r²SCAN gives TaNbMo2 [P2/m] a Poisson's ratio (Hill average) of 0.352, a longitudinal speed of sound in a polycrystal of 5.338 km/s, a transverse speed of sound in a polycrystal of 2.550 km/s and an elastic Debye temperature of 334.2 K.